DFT results

1. WNbTa₄C₃ [P3m1, trigonal]: N12 unit cell volume (9 atoms) 119.7 Å³
2. MnGaO₄H₂ [Fdd2, orthorhombic]: r²SCAN+U unit cell volume (64 atoms) 518.4 Å³
3. Ag₅Cu₃Pt₈ [R-3m, rhombohedral]: r²SCAN+rVV10 unit cell volume (hexagonal axes) 716.2 Å³, number of atoms in the cell 48
4. RbCaH3 [Pm-3m]: r²SCAN+rVV10 unit cell volume (5 atoms) 90.55 Å³, volume per atom 18.11 Å³
5. Ga4BSbAs4 [Imm2]: PBEsol unit cell volume (Z = 2) 435.2 Å³
6. Cs2NaLuCl6 double perovskite [Fm-3m]: PBE unit cell volume (Z = 4) 1268 Å³
7. Rb4Se3S [P3m1]: MACE-MPA-0 (machine-learned potential) unit cell volume 311.8 Å³, number of formula units Z 1
8. CdSnSTe [R3m]: PBE unit cell volume (hexagonal axes) 389.4 Å³, number of atoms in the cell 12
9. Ru2Ge [Pnma]: r2SCAN unit cell volume (Z = 4) 165.0 Å³
10. Rh₂LaB₂ [Fddd, orthorhombic]: r2SCAN unit cell volume 604.0 Å³, number of atoms in the cell 40
11. Al₆Fe₆Sc [Immm, orthorhombic]: PBE unit cell volume (Z = 2) 356.2 Å³
12. Ni2V2O7 [C2/c]: PBEsol (remark: not the ground state) unit cell volume (44 atoms) 562.8 Å³